First-principles data

compound	space group	theory	result
Au₉HgSn₂	C2, monoclinic	PET-OMat-S (machine-learned potential)	unit cell volume 465.8 Å³; number of formula units Z 2
ordered Ba₀.₅Sr₀.₅TiO₃	Fm3̄m, cubic	DFT (PBE)	unit cell volume (40 atoms) 505.5 Å³
Cd₂HgZn₃Se₆	P3m1, trigonal	hybrid DFT (HSE06)	unit cell volume (Z = 1) 312.9 Å³
NbVFe2Sb2	P-4m2	PET-OMAD-S (machine-learned potential)	unit cell volume (6 atoms) 98.37 Å³
GeSiO₄	F4̄3m, cubic	DFT (PBE)	unit cell volume 462.0 Å³; number of formula units Z 4
TiSi2O6	C2	DFT (LDA)	unit cell volume 248.5 Å³; number of formula units Z 2; volume per atom 13.81 Å³
CdZn₂Se₃	P31m, trigonal	Stillinger-Weber (force field)	unit cell volume (Z = 2) 291.5 Å³
CoPa2O6	I41/acd	r²SCAN+U	unit cell volume 890.6 Å³; number of formula units Z 8
AlCu	R3̄m, rhombohedral	EAM (force field)	unit cell volume (hexagonal axes) 77.89 Å³; number of atoms in the cell 6
TiAl (titanium monoaluminide)	P4/mmm, tetragonal	DFT (r2SCAN)	unit cell volume (6 atoms) 99.61 Å³
Ni₂Si (dinickel silicide)	P6̄2m, hexagonal	MACE-MPA-0 (machine-learned potential)	unit cell volume 99.08 Å³; number of atoms in the cell 9
AlSiSe	R-3m	r²SCAN+rVV10	unit cell volume (hexagonal axes) 421.4 Å³; number of formula units Z 6
CuNi₃O₆	Cmmm, orthorhombic	r²SCANh	unit cell volume (Z = 2) 179.6 Å³
CaCuO2	P4/mmm	DFT (PBEsol)	unit cell volume 45.89 Å³; number of atoms in the cell 4
ordered Ba₀.₆Sr₀.₄TiO₃	C2/m, monoclinic	r²SCAN0	unit cell volume (50 atoms) 608.0 Å³
LuPd₂Al	P6₃/mmc, hexagonal	DFT (r2SCAN)	unit cell volume 286.6 Å³; number of formula units Z 4
W3SiGe5	Fmm2	DFT (PBE)	unit cell volume 544.8 Å³; number of atoms in the cell 36
MgCoPt₂B	P4/mmm, tetragonal	hybrid DFT (HSE06)	unit cell volume 65.49 Å³; number of formula units Z 1
half-Heusler NbIrGe	-	DFT (LDA)	unit cell volume (12 atoms) 206.5 Å³; volume per atom 17.21 Å³
4H-germanium	P6₃/mmc, hexagonal	GFN1-xTB (tight binding)	unit cell volume 195.0 Å³; number of atoms in the cell 8
Nb₄N₂SnS	P6̄m2, hexagonal	PET-OMat-S (machine-learned potential)	unit cell volume 119.0 Å³; number of atoms in the cell 8
Ga2B2N3Sb	Pmm2	rev-vdW-DF2	unit cell volume 120.2 Å³; number of atoms in the cell 8; volume per atom 15.03 Å³
cubic vanadium mononitride	-	GFN1-xTB (tight binding)	unit cell volume 66.15 Å³; number of formula units Z 4; volume per atom 8.269 Å³
HfSi₄C₅	R3m, rhombohedral	PET-OMat-S (machine-learned potential)	unit cell volume (hexagonal axes) 337.7 Å³; number of atoms in the cell 30
In₅N₃Sb₂	R3m, rhombohedral	DFT (r2SCAN)	unit cell volume (hexagonal axes) 640.6 Å³; number of formula units Z 3; volume per atom 21.35 Å³
ScAuGe	P6₃mc, hexagonal	DFT (PBEsol)	unit cell volume (Z = 2) 109.2 Å³
CaMn₂Ga₂	I4/mmm, tetragonal	MACE-MPA-0 (machine-learned potential)	unit cell volume (Z = 2) 185.9 Å³
ZnAl₂Se₄ (zinc aluminum selenide)	Fd3̄m, cubic	SevenNet-0 (machine-learned potential)	unit cell volume 1227 Å³; number of formula units Z 8; volume per atom 21.90 Å³
TaPd8	I4/mmm	EAM (force field)	unit cell volume 272.7 Å³; number of atoms in the cell 18; volume per atom 15.15 Å³
MgY2Ag	I-4m2	DFT (PBEsol)	unit cell volume (Z = 8) 790.6 Å³
CuInBi	P6₃mc, hexagonal	DFT (PBEsol)	unit cell volume 139.3 Å³; number of atoms in the cell 6
La₄BiAs₂Te	Imma, orthorhombic	DFT (PBEsol)	unit cell volume (32 atoms) 998.7 Å³